Simulation summary

Formula & Symmetry & Method & Remark & Result \\
\hline
trigonal HfSi3C3Sn & P3m1 & rev-vdW-DF2 & - & cell volume 226.2 Å³; number of formula units Z 2 \\
CoPt4 & I4/mmm & MACE-MPA-0 (machine-learned potential) & - & cell volume (10 atoms) 148.8 Å³ \\
β-InSe & - & PBE+D3(BJ) & - & cell volume 233.9 Å³; number of atoms in the cell 8 \\
monoclinic TeSe2 & C2/m & HSE06+D3(BJ) & doubtful: it relaxed to a cell whose proportions differ from the given one's by over 8% & cell volume (6 atoms) 154.4 Å³ \\
stannite-type CuMn2InSe4 & I-42m & r2SCAN+rVV10 & - & cell volume (Z = 2) 388.8 Å³ \\
tetragonal K4Ni3F10 & I4/mmm & r2SCAN+U & - & cell volume 468.5 Å³; number of formula units Z 2 \\
tetragonal MgGeAs2 & I-42d & HSEsol & - & cell volume (Z = 4) 386.4 Å³ \\
cubic BaAg2 & Fd-3m & GGA-PBE & - & cell volume (Z = 8) 645.1 Å³ \\
tetragonal SrRu2As2 & I4/mmm & GGA-PBEsol & - & cell volume (10 atoms) 191.1 Å³ \\
trigonal LaOsSbO6 & P312 & GGA-PBEsol & - & cell volume 125.7 Å³; number of atoms in the cell 9 \\
rhombohedral PbLa2TiO6 & R-3 & r²SCAN & - & cell volume (hexagonal axes, 30 atoms) 449.2 Å³ \\
Ga2TeSe & R3m & PET-MAD-S 1.6+D3(BJ) (machine-learned potential) & - & cell volume (hexagonal axes, 12 atoms) 325.7 Å³ \\
Ti2ZrO6 & P-3m1 & MACE-MPA-0 (machine-learned potential) & - & cell volume 90.96 Å³; number of atoms in the cell 9 \\
Nb2Os3Co & R-3m & GGA-PBEsol & - & cell volume (hexagonal axes, Z = 3) 266.5 Å³; volume per atom 14.81 Å³ \\
orthorhombic Ca2HgAs2 & Cmc21 & HSE & - & cell volume (Z = 4) 510.2 Å³ \\
tetragonal Sr8P5F & I-4 & r2SCAN+rVV10 & - & cell volume (Z = 2) 768.0 Å³ \\
monoclinic Ge2BiO3 & C2/m & LDA & - & cell volume (Z = 4) 390.8 Å³; volume per atom 16.28 Å³ \\
triclinic BaAg2Te2 & P-1 & r2SCAN+rVV10 & - & cell volume (10 atoms) 305.1 Å³; volume per atom 30.51 Å³ \\
trigonal Ca3STe2 & P-3m1 & HSE & - & cell volume (Z = 1) 175.0 Å³; volume per atom 29.17 Å³ \\
tetragonal La2Sc2Ge2C & I4/mmm & GGA-PBEsol & - & cell volume 312.4 Å³; number of atoms in the cell 14 \\
InAlNAs & R3m & PET-MAD-S 1.6 (machine-learned potential) & - & cell volume (hexagonal axes) 210.4 Å³; number of atoms in the cell 12 \\
La4Hf2TiO12 & R-3 & GGA-PBEsol & - & cell volume (hexagonal axes) 732.8 Å³; number of formula units Z 3 \\
monoclinic PbSnSeTe & P2/m & SCAN & - & cell volume 244.1 Å³; number of atoms in the cell 8 \\
triclinic ordered W0.5Mo0.5S4 & P1 & r2SCAN+D4 & - & cell volume 467.4 Å³; number of atoms in the cell 20 \\
monoclinic HfTa2Nb4N7 & C2/m & r²SCAN & - & cell volume 309.7 Å³; number of atoms in the cell 28 \\
chalcopyrite ZnSiAs2 & - & GGA-PBEsol & - & cell volume 342.1 Å³; number of atoms in the cell 16 \\
monoclinic Sr4Ga2SiGeN2 & Pm & r²SCAN & - & cell volume 232.9 Å³; number of formula units Z 1; volume per atom 23.29 Å³ \\
tetragonal ordered CoGa0.2Al0.8 & P4/mmm & PET-OMat-S (machine-learned potential) & - & cell volume 116.6 Å³; number of atoms in the cell 10 \\
MnP-type PdSi & - & r²SCAN & - & cell volume (Z = 4) 118.1 Å³ \\
Hf2Se3Te & Pm & HSE06+D3 & - & cell volume 161.9 Å³; number of formula units Z 1 \\
hexagonal AgGa & P-6m2 & PBE+D3 & - & cell volume 33.74 Å³; number of formula units Z 1 \\
wurtzite InN & P63mc & PET-OMat-S (machine-learned potential) & - & cell volume (Z = 2) 64.35 Å³ \\